DFT results

In₂La₂Ca₂N in No. 141; r²SCAN; unit cell volume 736.4 Å³; number of formula units Z 4
C₄H₁₄CdCl₄N₂ in No. 14; r2SCAN+rVV10; unit cell volume (50 atoms) 524.0 Å³
SnSrLi₂S₄ in No. 121; PET-OMat-S (machine-learned potential); volume of the unit cell 364.1 Å³; number of atoms in the cell 16
rucklidgeite (PbBi2Te4) in R-3m; rev-vdW-DF2; unit cell volume (hexagonal axes, Z = 3) 728.2 Å³
WNb₂ZrP₄ in No. 25; optB86b-vdW; unit-cell volume 128.7 Å³; number of formula units Z 1; volume per atom 16.08 Å³
ZrTaC2 in R-3m; r²SCAN; cell volume (hexagonal axes) 143.8 Å³; number of formula units Z 3
SnCrF₄ in No. 140; r2SCAN+U; volume of the conventional unit cell 353.0 Å³; number of atoms in the cell 24
WHf₅N₆ in No. 123; MACE-MPA-0 (machine-learned potential); unit-cell volume 137.3 Å³; number of formula units Z 1
SnCdMg₃SiO₈ in No. 160; r2SCAN+D3(BJ)-ATM; cell volume (hexagonal axes) 461.0 Å³; number of formula units Z 3
LaOSe in Cmce; HSE06+D3; cell volume V (Z = 8) 480.2 Å³
Fe2MnPd in Fm-3m; r²SCAN (remark: doubtful); unit cell volume (16 atoms) 214.8 Å³
Ca₄Sb₃ in No. 220; r2SCAN+rVV10; volume of the unit cell 837.5 Å³; number of atoms in the cell 28; volume per atom 29.91 Å³
cesium hydride in No. 227; r²SCAN; unit-cell volume 505.1 Å³; number of formula units Z 8
stibnite (antimony sulfide); r2SCAN0; unit cell volume (20 atoms) 520.0 Å³; volume per atom 26.00 Å³
SnBa₂S₄ in No. 11; r²SCAN; cell volume V 421.1 Å³; number of formula units Z 2
IrZr in No. 51; r²SCAN; volume of the unit cell 220.1 Å³; number of formula units Z 6
AlNaRb₂Cl₆ in No. 225; HSE; volume of the conventional unit cell 1055 Å³; number of formula units Z 4; volume per atom 26.38 Å³
CoTa₄Si in No. 97; r²SCAN; volume of the unit cell (12 atoms) 188.4 Å³
HgCd₂Te₃ in No. 156; Stillinger-Weber (force field); unit cell volume (Z = 1) 203.3 Å³; volume per atom 33.89 Å³
ZrPtSi2 in Pmn21; GGA-PBE; unit cell volume 127.2 Å³; number of formula units Z 2; volume per atom 15.90 Å³
PtCo2NiB4 in Pm; GGA-PBEsol; volume of the conventional unit cell 67.38 Å³; number of atoms in the cell 8
Al₃Rh₂Ir in No. 123; PET-MAD-S 1.6 (machine-learned potential); conventional cell volume (6 atoms) 79.92 Å³
Al₅Zn₄Ti₃ in No. 47; GGA-PBEsol; unit cell volume (12 atoms) 177.1 Å³
In₂CuGe₂N₅ in No. 60; r²SCAN; cell volume V (Z = 4) 540.4 Å³
zirconium disulfide in No. 137; GGA-PBE; volume of the conventional unit cell (6 atoms) 125.6 Å³; volume per atom 20.93 Å³
RhIrMo₂ in No. 123; DFT-LDA; cell volume 56.79 Å³; number of formula units Z 1
HgScMg₂ in No. 139; r²SCAN; unit cell volume 342.9 Å³; number of atoms in the cell 16
rock-salt quicklime in No. 225; rigid-ion Morse (force field); unit-cell volume 108.9 Å³; number of formula units Z 4; volume per atom 13.61 Å³
BiNbSbSe6 in P1; r2SCAN+rVV10; cell volume V 721.2 Å³; number of formula units Z 3; volume per atom 26.71 Å³
antimony(III) telluride in No. 109; r²SCAN (remark: doubtful: it relaxed to a cell whose proportions differ from the given one's by over 8%); unit cell volume 813.6 Å³; number of atoms in the cell 20
In₂ScSr in No. 123; r²SCAN; unit cell volume 108.6 Å³; number of atoms in the cell 4; volume per atom 27.15 Å³
AlHgZnBaGe in No. 5; r²SCAN; cell volume (Z = 2) 234.5 Å³; volume per atom 23.45 Å³